Computed values

1. HfAu (No. 129): PBE+D3 ΔEf -0.56 eV per atom
2. Ca3Ni8In (No. 160): SG4 volume per atom 14.4 A^3/atom
3. ZrAuCu4 (F-43m), +1.6% biaxial strain in the (111) plane: HISS (remark: without LO-TO splitting) highest phonon wavenumber at q = 0 (without LO–TO splitting) 312 1/cm
4. NaLi2Sb (No. 160): SG4 lowest optical-branch frequency at the BZ center (negative for an imaginary mode) 108.1 1/cm
5. Fe5CoSi2 (No. 115): r²SCAN (remark: metallic, and in good metals electrons carry most of the heat) ratio of bulk to shear moduli (K/G) 2.26, longitudinal sound velocity 6.33 km/s, sound velocity vT (shear mode) 3.34 km/s, average acoustic velocity 3.73 km/s, TD 499 K, minimum lattice thermal conductivity 1.5 W/(m·K)
6. Al2Ge2O7 (No. 15), F(O) center, 4e site (0, 0.67, 0.25): r²SCAN with HSE06 band edges (+/−) CTL above the VBM 3.86 eV, (+/−) CTL below the CBM 1.76 eV
7. Fe3Rh (No. 123): r²SCAN modulus of rigidity 92.6 GPa, Young modulus 241 GPa, ν 0.30, ρ 8.93 g/cm^3, bulk modulus (K) 201 GPa, universal elastic anisotropy (AU) 0.26
8. Li2EuYF8 (No. 82): r²SCAN E_above_hull 1 meV per atom, cohesive energy Ec 5.26 eV per atom, ρ 4.62 g/cm^3
9. Li2SrThF8 (No. 82): r²SCAN E_above_hull 16 meV per atom, cohesive energy Ec 5.47 eV per atom, ρ 4.97 g/cm^3, formation energy with SOC -3.980 eV per atom
10. (100)-oriented LiNbWO6 surface (No. 113), outermost layer 3 O, subsurface LiNbW, from the bulk band edges: r²SCAN surface electron affinity (EA) 4.84 eV
11. KTm2Cu3Se5 (Cmcm): r²SCAN modulus of rigidity 31.6 GPa, Young modulus 78.9 GPa, ν 0.25, ρ 6.57 g/cm^3, bulk modulus (K) 52.0 GPa, universal elastic anisotropy (AU) 0.25
12. SrGa4(103) (I4/mmm)/Ag2ZnSnS4(103) (I-42m) interface: r²SCAN+rVV10 (remark: this method failed a lab check: work of separation) interfacial work of separation 1.15 J/m2
13. P63/mmc Ti(10-10) on Immm Rb2PtS2(011): r²SCAN+rVV10 shortest nearest-neighbour distance across the interface 2.35 Å, interfacial dipole shift 2.77 eV
14. scheelite LuNbO4 (I41/a): r²SCAN total (electronic + ionic) dielectric constant 20.4; vs experimental value: LuNbO4 (C2/c): static permittivity = 17.4 (ceramic, microwave frequency (GHz))
15. MgSc2GeO6 (No. 146), Zr(Sc) center (site 1 of 2), 1-in-14 replacement: GW (G0W0@r²SCAN) calculated widest band gap in the vicinity of the Fermi level 5.140 eV
16. TaFeTe2 (No. 156), two-dimensional (2D) nanosheet, 1-layer slab: TASK (remark: doubtful) work function φ 3.77 eV